Calculated properties

hybrid DFT (HSE06) predicts that a strontium monovacancy in SrSnO₃ (space group Imma, No. 74) (remark: further charges may be stable; The perfect crystal gains by a distortion that a defect or a carrier set off in another calculation, so it is probably unstable at 0 K, and these numbers are for the undistorted form) has a transition level ε(3+/2+) measured from the VBM of 0.08 eV, a transition level ε(3+/2+) measured down from the CBM of 3.39 eV, a transition level ε(2+/2-) measured from the VBM of 0.88 eV and a transition level ε(2+/2-) measured down from the CBM of 2.59 eV.
AM05 predicts that LiZn₂ScO₄ (space group I4̄2m, No. 121) has a volume of 12 A^3/atom.
DFT (r2SCAN) gives RbH₃Cl₄ (space group R3̄c, No. 167) an energy spacing of the two uppermost valence bands of 0.00 eV.
DFT (r2SCAN) gives titanium substituting for bismuth in Bi₄Ge₃O₁₂ (space group I4̄3d, No. 220) (site fraction 1/8) a total spin magnetic moment of the cell of 1 Bohr magnetons and a maximum spin magnetic moment on a single atom of 0.694 Bohr magnetons.